MS2 predicts that tetragonal Mo5WSi2 (P-4m2, No. 115) has a unit cell volume of 116.3 Å³ and a number of atoms in the cell of 8. r²SCAN predicts that trigonal PtGe2O6 (P-31m, No. 162) has a volume of the unit cell (9 atoms) of 87.12 Å³. CHGNet 0.3.0 (machine-learned potential) gives cubic AuCu (Pm-3m, No. 221) a volume of the conventional unit cell of 29.80 Å³ and a number of formula units Z of 1. PBE predicts that trigonal Ga3NPAs (P3m1, No. 156) has a volume of the conventional unit cell (Z = 1) of 111.6 Å³ and a volume per atom of 18.61 Å³. r²SCAN+U gives orthorhombic ZnFeO2 (Pmc2_1, No. 26) a volume of the conventional unit cell (8 atoms) of 97.44 Å³. SevenNet-0 (machine-learned potential) predicts that tetragonal KSrNb2O6 (P4/mmm, No. 123) has a cell volume of 134.8 Å³ and a number of atoms in the cell of 10. SevenNet-0 (machine-learned potential) gives orthorhombic InGaAsN (Pmm2, No. 25) a volume of the unit cell (4 atoms) of 78.81 Å³. r²SCAN gives cubic NbRhSn (F-43m, No. 216) a unit cell volume of 234.8 Å³, a number of atoms in the cell of 12 and a volume per atom of 19.56 Å³. PBEsol gives ZnAl2O4 spinel (Fd-3m) a cell volume of 531.0 Å³ and a number of formula units Z of 8. r²SCAN gives cubic Nb15VMn16 (Fm-3m, No. 225) a unit cell volume of 1798 Å³ and a number of formula units Z of 4. rev-vdW-DF2 predicts that trigonal Ga2Zn2O5 (P-3m1, No. 164) has a cell volume of 94.65 Å³ and a number of formula units Z of 1. PBE gives tetragonal CoCuAl2 (P4/mmm, No. 123) a unit-cell volume (4 atoms) of 49.98 Å³. MACE-MPA-0 (machine-learned potential) gives tetragonal Ba2CuWO6 (I4/mmm, No. 139) a cell volume V (20 atoms) of 283.1 Å³ and a volume per atom of 14.15 Å³. Stillinger-Weber (force field) predicts that orthorhombic CdHgS2 (Pmm2, No. 25) has a unit cell volume of 299.8 Å³, a number of formula units Z of 3 and a volume per atom of 24.98 Å³. SevenNet-l3i5 (machine-learned potential) predicts that monoclinic WMo (P2_1/m, No. 11) has a unit cell volume of 64.26 Å³, a number of atoms in the cell of 4 and a volume per atom of 16.06 Å³. PET-MAD-S 1.6 (machine-learned potential) gives tetragonal NiCuIn4 (P4/mmm, No. 123) a unit cell volume of 121.0 Å³ and a number of atoms in the cell of 6. PET-OMATPES (a learned potential that was trained on r²SCAN), at its own relaxed structure and not DFT's predicts that α-Cd3As2 (I4_1/acd, No. 142) has a cell volume (Z = 32) of 4160 Å³. r²SCAN gives tetragonal NaY(CO3)2 (P-42m, No. 111) a conventional cell volume (20 atoms) of 326.2 Å³. PBEsol gives orthorhombic Ti4Al3 (Cmmm, No. 65) a volume of the conventional unit cell of 222.5 Å³ and a number of formula units Z of 2. PBE0 gives tetragonal CsFeO2 (I-42d, No. 122) a unit cell volume (Z = 4) of 296.5 Å³ and a volume per atom of 18.53 Å³. PBEsol gives orthorhombic LaPd2Hg2 (Fmmm, No. 69) a unit cell volume (Z = 4) of 433.2 Å³. Stillinger-Weber (force field) gives Zn2SeTe (R3m) a cell volume V (hexagonal axes) of 307.7 Å³ and a number of formula units Z of 3. PBEsol gives tetragonal TiAgCuW (P4mm, No. 99) a cell volume of 59.58 Å³, a number of atoms in the cell of 4 and a volume per atom of 14.90 Å³. PET-MAD-S 1.6 (machine-learned potential) predicts that rhombohedral Si3Ge5 (R3m, No. 160) has a volume of the conventional unit cell (hexagonal axes, 24 atoms) of 522.9 Å³ and a volume per atom of 21.79 Å³.